Calculated properties

[r2SCAN with HSE06 band edges] rutile O₂Ti, Zn at an interstitial site (Znᵢ) (remark: further charges may be stable): unpaired electrons (charge +2) = 0.00, unpaired electrons (charge +1) = 1
[DFT (r2SCAN)] Sr-Rh-Pt-In compound Sr₂RhPtIn₄ (Amm2, no. 38): electrons per atom (filled shells, In 5p) = 2.3, band centre from the Fermi level (filled shells, In 5p) = -2.62 eV